Computed values

DFT (r2SCAN) predicts that cubic Au1 Li2 Tl1 in F-43m, #216 (remark: metallic, and in good metals electrons carry most of the heat) has a K/μ of 3.97, a longitudinal sound velocity v_L of 2.74 km s⁻¹, a shear wave velocity of 1.19 km s⁻¹, an average sound speed v_avg of 1.35 km s⁻¹, a Θ_D of 153 K and a lower limit of lattice thermal conductivity of 0.42 W/(m·K).

DFT (r2SCAN) predicts that a (10-10) slab of hexagonal YH3 (yttrium(III) hydride) in P63cm, #185 (H-terminated, with YH, H and YH3 beneath) has a surface relaxation Δz of the outer H atoms (relative to the slab center, outward positive) of 0.13 Å.

DFT (r2SCAN) predicts that orthorhombic Bi1 In4 Sn1 in Pmmn, #59 has an average partial charge on indium by Bader partitioning of 0.13 e, an average partial charge on tin by Bader partitioning of -0.20 e and an average partial charge on bismuth by Bader partitioning of -0.33 e.

DFT (r2SCAN) gives orthorhombic Ba4 Ga1 O8 Ta1 in Cmmm, #65 a conduction-band effective mass of 0.69 m_0.

r²SCAN+U gives monoclinic U3F12·H2O in Cm, #8 a U 6d electron count per atom (filled states) of 1.1, a band center ε_6d − E_VBM of occupied U states of -5.70 eV, a U 5f electron count per atom (filled states) of 2.5, a band center ε_5f − E_VBM of occupied U states of -1.12 eV, an O 2p electron count per atom (filled states) of 4.9 and a band center ε_2p − E_VBM of occupied O states of -4.90 eV.

DFT (r2SCAN) predicts that tetragonal Al2 Ir1 O6 in P42/mnm, #136 has a largest on-site spin moment (sphere-integrated) of 0.34 μB and an energy by which the best altermagnetic configuration is favored over the best non-altermagnetic one of -32 meV per magnetic atom.

r²SCAN+U predicts that Ag2PbNpI8 in P-1 has a net magnetization of 0.00 μB per atom.

DFT (r2SCAN) gives paradamite (Zn2(AsO4)(OH)) (at 300 K) a third-order anharmonic force in classically sampled thermal configurations as a percent of the harmonic force of 18, a four-phonon percentage of the total scattering rate of heat-carrying phonons of 11 and a percentage of lattice thermal conductivity from wave-like tunnelling of 13.

r²SCAN+rVV10 predicts that PtSSe on PtS2 has an interlayer binding energy of 14.9 meV/Å^2, an interlayer distance of 3.39 Å and an interfacial dipole step ΔV of -0.102 eV.

r²SCAN+U+rVV10 gives triclinic Ge1 Mn2 O12 Si4 in P-1, #2 an exfoliation energy of 15.0 meV/Å^2.

r²SCAN+rVV10 predicts that tetragonal Cd2 Cl1 P1 in I-42d, #122 has a valence-band separation E_v1 − E_v2 of 0.00 eV.

r²SCAN+rVV10 gives amorphous Hf0.59Zr0.41O1.286N0.476 (remark: a learned potential made the glass) a harmonic specific heat at 500 K of 0.362 J g⁻¹ K⁻¹ and a harmonic specific heat at 600 K of 0.374 J g⁻¹ K⁻¹.

r²SCAN+rVV10 gives double perovskite Cs2NaScCl6 in Fm-3m a convex hull distance ΔE_hull of 0.0 meV per atom, a cohesion energy of 3.96 eV/atom and a theoretical density of 3.22 g/cm³.

DFT (r2SCAN) gives a (11-1) slab of monoclinic Hf1 O4 Sn1 in P2/c, #13 a surface ionization energy of 7.20 eV.

hybrid DFT (HSE06) predicts that hexagonal H9 Mn1 Na2 in P-62m, #189 has a calculated smallest direct gap of 5.30 eV and a bandgap calculated with spin–orbit coupling (SOC) of 5.25 eV.

r²SCAN+rVV10 predicts that orthorhombic As3 Li1 Si2 in Cmc21, #36 has a net magnetization of 0.00 μB per atom.

DFT (r2SCAN) gives HfFeZn2 in Cmcm a net magnetization of 0.49 μB per atom.

AM05 predicts that tetragonal C1 Mg1 Ni2 Rh1 in P4/mmm, #123 has a DOS within ~0.2 eV of E_F of 0.651 states/eV per atom.

r²SCAN with spin–orbit coupling gives triclinic Ba1 Cu2 S3 Se1 Sn1 in P1, #1 (remark: The undoped crystal's own electrons and holes change the coefficient by 10 μV/K or more up to 10¹⁸ per cm³ at 900 K, and the second set's often at heavier doping and lower temperature too. Those values hang on the gap, and on giving electrons and holes the same relaxation time. r2SCAN usually makes a gap too narrow. HSE06 gives these bands a gap of 1.97 eV) an undoped electrical conductivity over relaxation time at 600 K of 9.3e-05 ×10¹⁸ per Ω m s and an undoped electrical conductivity over relaxation time at 900 K of 0.0068 ×10¹⁸ per Ω m s.

hybrid DFT (HSE06) predicts that cubic Co1 Cu3 Mo4 Nb4 Ti4 in P-43m, #215 (remark: doubtful: it includes the strain energy of another functional's geometry) has a ΔE_mix vs. F-43m TiNbMoCo and F-43m TiNbMoCu of -35.87 meV per atom.

DFT (r2SCAN) gives monoclinic Ag1 Ca8 Pt2 in Cm, #8 a V_zz at the Ag nucleus of -5.60 ×10²¹ V/m² and an EFG asymmetry parameter η at the Ag site of 0.87.

r²SCAN+U gives MnCrO3 in P-1 a rate of change of the band gap with pressure of -2.7 meV/GPa, a calculated bandgap volume deformation potential α_V of 0.55 eV, a calculated derivative of the smallest direct gap with respect to ln V of 0.36 eV, a volume scaling exponent of the magnetic moment of 0.28 and a bulk modulus (K) of 199 GPa.

r²SCAN+rVV10 predicts that the (102) surface of C16H12NiO12 in P-1 (ending in H over half a plane of H, O, O and CO2, from the bulk band edges) has a surface ionization energy of 5.73 eV.

DFT (r2SCAN) gives trigonal Ga5 In1 P3 Sb3 in P3m1, #156 (-1% biaxial strain in the (11-20) plane) a volume of 25.0 Å³ per atom.